Crystal; Space group; Case; Functional; Remark; Surface energy per unit area [J m⁻²]
Ba3PbMgUO9(211) surface; P4/nmm, #129; -; r2SCAN; may be polar; 1.0
K6Ta3Nb3O12(BO3)4(001) surface; Pm, #6; -; r2SCAN; -; 0.8
CdHg3S2Te2(11-20) surface; R3m, #160; 10.9 Å thick film; HISS; doubtful: it includes the strain energy of another functional's geometry; 0.1
K2Si2S5; C2/c; (100) surface; r²SCAN+rVV10; -; 0.2
TiP-type ZrAs; P63/mmc; (10-10) surface, ending in As (out of Zr2As) over 2 Zr (out of Zr2As) and 2 As; r2SCAN; -; 1.2
Bi8Te3(01-18) surface; R-3m, #166; -; r²SCAN+D4; -; 0.5
CaPtGa4(021) surface; Cmcm, #63; -; r²SCAN+rVV10; -; 1.2
As2P2S7(111) surface; P21/c, #14; -; r²SCAN+rVV10; -; 0.2
pyrite-type magnesium ditelluride(210) surface; Pa-3, #205; -; r2SCAN; -; 0.4
Fe3Ni2(100) surface; Pmna, #53; 8.0 Å thick film; r2SCAN; doubtful: it includes the strain energy of another functional's geometry; 2.3
Co7Zn(100) surface; Fm-3m, #225; -; r2SCAN; -; 2.2
Li4CuAgSb2; P-4m2; (112) surface; r²SCAN+rVV10; -; 0.7
YbNiGa; Pnma; (001) surface, 11.0 Å film; PET-OMat-S (machine-learned potential); -; 1.4
TlZn3GaO6(10-11) surface; R3m, #160; -; r2SCAN; may be polar; 0.9
Rb5Zr4F21(102) surface; P21, #4; -; r²SCAN+rVV10; perhaps lowered by a distortion; 0.4
BiIn2Te3(0001) surface; P-3m1, #164; -; r²SCAN+rVV10; -; 0.4
Pd4Ag(001) surface; Immm, #71; 6.9 Å thick film; MACE-MPA-0 (machine-learned potential); -; 1.5
Al2TeSe2(201) surface; Cc, #9; -; r²SCAN+rVV10; -; 0.5
MgZnS2; Pna21; (120) surface; r2SCAN; -; 0.6
Pd3In7(111) surface; Im-3m, #229; top layer In, then Pd3In3; r2SCAN; -; 0.8
Ca2PbSnPo3Te(110) surface; Pmmm, #47; -; r²SCAN+rVV10; -; 0.5
tristrontium diarsenide(10-14) surface; R-3c, #167; -; r2SCAN; -; 0.7
Ni7Cu5; Pmm2; (010) surface; r2SCAN; -; 2.2
TaNb2C2; R-3m; (11-20) surface, 7.8 Å film; HSEsol+SOC; doubtful: it includes the strain energy of another functional's geometry; 3.7